the cobalt zirconium silicide Co$_{2}$ZrSi$_{2}$ (I4/mmm) was studied in DFT-PBEsol, where its second-order elastic constant C$_{33}$ equals 347.3 GPa, its second-order elastic constant C$_{44}$ equals 123.5 GPa, its Poisson's ratio (Voigt–Reuss–Hill average) equals 0.254, its longitudinal sound velocity v$_{l}$ (polycrystalline) equals 7.303 km/s, its transverse acoustic velocity v$_{T}$ in polycrystalline form equals 4.194 km/s and its Debye temperature from elastic constants equals 587.5 K.
Within SevenNet-0 (machine-learned potential), cubic rhenium trioxide (-3% biaxial strain in the (111) plane, other dimensions held) is found to have a total energy per atom referenced to zero strain of 42.72 meV per atom and a half-trace of the in-plane stress tensor (compression negative) of -17.98 GPa.
Within VASP (PBEsol with hybrid band edges), SnS grown in a hydrogen ambient (10^0 bar, 300 °C, anion share 1) with Ag at a doping level of 10^15.6 cm⁻³ and given a post-growth anneal at 250 °C (remark: hydrogen from H2 or its compound with the anion, whichever gives it the lower chemical potential; an upper limit) is found to have a log10 of the compensating charge concentration in cm⁻³ of 12.
Within SevenNet-0+D3(BJ) (machine-learned potential), a sheet of Ga2SeS (P63mc) (4 layers) is found to have an energy of cleavage of 0.31 J m-2.
TiCo$_{6}$SiGe$_{5}$ (P6mm) was studied in SevenNet-l3i5 (machine-learned potential), where its lowest zone-center optical phonon frequency (negative if imaginary) equals -53.89 cm-1.
the cesium gold chloride CsAuCl$_{2}$ (I4/mcm) was studied in DD-r²SCANH with spin-orbit coupling, where its DD-r²SCANH E$_{g}$(min. direct) − E$_{g}$(fundamental) equals 0.51 eV.
Within DFT-r2SCAN, the titanium nickel hydride Ti$_{4}$NiH$_{5}$ (I$\bar{4}$m2) is found to have a maximum phonon frequency ω$_{max}$ at the Gamma point (no NAC) of 1402 cm-1, a frequency of the lowest-lying optical mode of 116 cm-1 and an in-phase vibration frequency of H and its periodic replicas of 1266 cm-1.
Within DFT-r2SCAN, the tantalum rhodium antimonide TaRhSb (Pnma) is found to have a mass per unit volume of 12.85 g cm⁻³, an atomisation energy per atom of 5.53 eV per atom and a DOS at E$_{F}$ of 0.30 per eV per atom.
Within r²SCAN+rVV10, Cs2WO4 (Fddd) is found to have a mass per unit volume of 5.02 g cm⁻³ and an atomisation energy per atom of 5.43 eV per atom.
Within SevenNet-0 (machine-learned potential), δ′-niobium mononitride (P6$_{3}$/mmc) (+1% biaxial strain in the (0001) plane) (remark: without LO-TO splitting) is found to have a top zone-centre optical mode of 475 cm-1.
the sodium palladium hydride Na$_{2}$PdH$_{2}$ (I4/mmm) was studied in DFT-PBEsol, where its mass per unit volume equals 3.674 g cm⁻³, its nearest-neighbor distance averaged over all atoms equals 1.958 Å, its lattice constant a equals 3.519 Å, its lattice parameter c equals 11.27 Å and its mean distance d$_{avg}$ of the 5 nearest atoms from the Na site equals 2.468 Å.
Within DFT-HSE06, the lanthanum indium bromide LaInBr$_{4}$ (I4$_{1}$/amd) is found to have a calculated E$_{g}$^dir of 3.32 eV.